Computed values

Within MACE-MPA-0+D3(BJ) (machine-learned potential), hexagonal RbIrTe₂ (space group P6₃/mmc) is found to have a cell volume (8 atoms) of 229.7 Å³ and a volume per atom of 28.71 Å³.
monoclinic Tl₂MoO₄ (space group C2) was studied in r2SCAN, where its cell volume V (28 atoms) equals 546.3 Å³.